Simulation summary

Compound & Symmetry & System & Theory & Result \\
\hline
CaCoMnGe2 & I-4m2 & (1 0 0) face, film thickness 7.9 Å & GGA-PBEsol & mean nearest-neighbor separation 2.461 Å; slab thickness between the outermost nuclei 6.322 Å; minimum interatomic distance 2.305 Å \\
CoPt2Pd & P4/mmm & (110) surface, 5.7 Å film & r²SCAN & mean nearest-neighbor separation 2.629 Å; slab thickness between the outermost nuclei 3.982 Å; minimum interatomic distance 2.578 Å \\
half-Heusler ZrRhSb & - & at the lattice parameters of NbRhSb & r²SCAN & mean nearest-neighbor separation 2.677 Å; mean bond length between the Zr site and its 4 nearest neighbours 2.677 Å \\
La6GaSn2 & P-62m & (10-10) face, film thickness 14.1 Å & r²SCAN & mean nearest-neighbor separation 3.202 Å; slab thickness between the outermost nuclei 12.36 Å; minimum interatomic distance 3.096 Å \\